DFT results

Calculations on Ru2NbN2 [#160] with PET-OMAD-S (machine-learned potential) (remark: doubtful: the cell's symmetry or starting geometry may have kept it from a lower structure) yield a unit cell volume (hexagonal axes) of 170.8 Å³ and a number of formula units Z of 3.
Calculations on Cd2SnPbPAs3 [#1] with HSEsol+SOC yield a unit cell volume (8 atoms) of 219.1 Å³.
Calculations on orthorhombic MnAl6 with r2SCAN yield a unit cell volume (28 atoms) of 418.5 Å³.
With r2SCAN, we obtain for Ag5PS4Cl2 [#38] a unit cell volume (24 atoms) of 516.9 Å³ and a volume per atom of 21.54 Å³.
Calculations on TaNbC [P31m] with SevenNet-0 (machine-learned potential) yield a unit cell volume (Z = 3) of 127.9 Å³.
With TM, we obtain for CdZn3Se4 [#115] a unit cell volume of 190.9 Å³, a number of atoms in the cell of 8 and a volume per atom of 23.86 Å³.
With TM, we obtain for Sr4PbO5 [#79] a unit cell volume of 347.1 Å³ and a number of atoms in the cell of 20.
With r2SCAN, we obtain for La2Rh3In5 [#36] a unit cell volume (Z = 4) of 890.8 Å³.
Calculations on rhombohedral sodium niobium oxide [#161] with PBEsol yield a unit cell volume (hexagonal axes) of 356.8 Å³ and a number of atoms in the cell of 30.
With LDA, we obtain for Ni3PtAl4 [#229] a unit cell volume (Z = 2) of 194.8 Å³.
With PET-OMAD-S (machine-learned potential), we obtain for Pb2Bi [#191] a unit cell volume of 90.63 Å³ and a number of formula units Z of 1.
Calculations on CdHg2Se3 [Cc] with Stillinger-Weber (force field) yield a unit cell volume (24 atoms) of 671.8 Å³ and a volume per atom of 27.99 Å³.
Calculations on ZnIn7 [Fm-3m] with r2SCAN yield a unit cell volume of 800.0 Å³, a number of atoms in the cell of 32 and a volume per atom of 25.00 Å³.
Calculations on BNH2 [#160] with r2SCAN+rVV10 yield a unit cell volume (hexagonal axes) of 77.40 Å³, a number of atoms in the cell of 12 and a volume per atom of 6.450 Å³.
With r2SCAN, we obtain for Rb2TlTb3S6 [#12] a unit cell volume of 653.4 Å³, a number of formula units Z of 2 and a volume per atom of 27.22 Å³.
Calculations on GaSnF5 [#15] with r2SCAN yield a unit cell volume (Z = 4) of 391.7 Å³ and a volume per atom of 13.99 Å³.